Computed values

| Crystal | Space group | System | Theory | Result |
|---|---|---|---|---|
| C9H10BrNO4S | P-1 | - | r2SCAN+rVV10 | B_0 12 GPa |
| Ra2CuO3 | Immm | - | HSE06 | calculated direct gap E_g^dir 2.92 eV; calculated band-gap energy (incl. SOC) 2.48 eV |
| CaAl2S4 | Cccm | - | r2SCAN | 3p-projected electron count per Al site in the occupied bands 1.6; 3p-projected electron count per S site in the occupied bands 4.9; VBM-referenced center of mass of the occupied S 3p partial DOS -1.88 eV |
| Sc3HfC2Sb2 | P3m1 | scandium-site lutetium (Lu_{Sc}) (site 2 of 3), 1 in every 12 substituted | HSE06 | ΔE_sub 0.30 eV |
| MgGaVO4 | P4122 | T = 600 K | r2SCAN+U | phononic part of the thermal conductivity 14 W m-1 K-1; isotopically pure lattice thermal conductivity 14 W m-1 K-1; lattice thermal conductivity including grain-boundary scattering (100 nm grains) 7.8 W m-1 K-1; phononic thermal diffusivity 3.7 mm²/s; constant-volume heat capacity 3.69 MJ/(m³ K); heat-capacity-weighted anharmonic phonon linewidth as a percentage of frequency 1.8 |
| YZnAl | P63/mmc | neutral Al vacancy, Al-rich | r2SCAN | defect formation energy without geometry optimisation 2.07 eV |
| Li6MnSe4 | P63mc | - | r2SCAN | average volume per atom 19.1 Å³ per atom |
| Ag2GaAlTe4 | I-4 | gallium-on-aluminum antisite (Ga_{Al}), under the most favorable growth conditions for the defect | r2SCAN+rVV10 with HSE06 band edges | energy of defect formation with the Fermi level at the gap centre -0.01 eV |